Computed values

Task: estimate the PBEsol+DMFT result for MnPd4Ti3 [P4/mmm].
Answer: Sommerfeld coefficient 14.240 mJ/(mol K²)

Q: What does PBEsol+DMFT give for Ca2GaNiPt [Cm]?
A: The Sommerfeld coefficient is 5.410 mJ/(mol K²).